| Compound | Symmetry | System | Method | Remark | Result |
|---|---|---|---|---|---|
| xenotime-type holmium arsenate | - | Cl substitutional on O, defect formation energy minimized over growth conditions | r2SCAN with HSE06 band edges | - | E_form at the VBM (q = +1) -0.74 eV; E_form at the VBM (q = 0) 3.05 eV; E_form at the VBM (q = -1) 6.41 eV |
| rhombohedral InGeSe | #166 | Br substitutional on Se, defect formation energy minimized over growth conditions | r2SCAN+rVV10 with HSE06 band edges | - | E_form at the VBM (q = +1) 0.23 eV; E_form at the VBM (q = 0) 0.96 eV; E_form at the VBM (q = -1) 2.18 eV |
| triclinic Sr3Ge2B6O16 | #2 | Be substitutional on B, 2i site at (0.27, 0.74, 0.3), under the growth conditions most favorable for the defect | r2SCAN with HSE06 band edges | further charges may be stable | E_form at the VBM (q = +1) 1.71 eV; E_form at the VBM (q = 0) 1.21 eV; E_form at the VBM (q = -1) 3.11 eV |
| triclinic TiHf7O16 | #1 | Ti interstitial, defect formation energy minimized over growth conditions | r2SCAN with HSE06 band edges | further charges may be stable | E_form at the VBM (q = +4) -9.81 eV; E_form at the VBM (q = +3) -6.99 eV; E_form at the VBM (q = +2) -3.49 eV |